Compound, Space group, Theory, max. atomic moment [Bohr magnetons], Magnetization [T], Fermi-level spin polarization magnitude [%], FM stabilisation energy against the most favourable competing order [meV per magnetic atom]
Be2MnNiP, #129, r2SCAN+rVV10, 3.27, 0.00, 0.0, -103